Within r2SCAN+U, with Eu²⁺ and U = 5 eV, Ag2EuSiSe4 (I222) is found to have an electronic band gap from Hubbard-corrected r2SCAN with 4f states included of 0.41 eV.
Within r2SCAN+U, with Eu²⁺ and U = 5 eV, EuB2O3F2 (P21) is found to have an electronic band gap from Hubbard-corrected r2SCAN with 4f states included of 4.83 eV.
Within r2SCAN+U, with Eu²⁺ and U = 5 eV, EuYBeF7 (R3) is found to have an electronic band gap from Hubbard-corrected r2SCAN with 4f states included of 4.13 eV.
CaEu4Br4F6 (P-3m1) was studied in r2SCAN+U, with Eu²⁺ and U = 5 eV, where its electronic band gap from Hubbard-corrected r2SCAN with 4f states included equals 2.95 eV.